Within r2SCAN+rVV10, TaNb₂VC₄ (P3m1) is found to have a cell volume (Z = 1) of 97.88 Å³.

Within DFT-r2SCAN, Hf3CrPt12 (P4/mmm) is found to have a unit cell volume (Z = 1) of 252.8 Å³ and a volume per atom of 15.80 Å³.